PET-OMAD-S+D3(BJ) (machine-learned potential) gives W<sub>2</sub>Se<sub>3</sub>S (space group Cm) a unit-cell volume of 438.7 Å³ and a number of formula units Z of 4.

DFT (r2SCAN) gives KEuOs4P4 (space group P4/mmm) a unit-cell volume (10 atoms) of 190.4 Å³.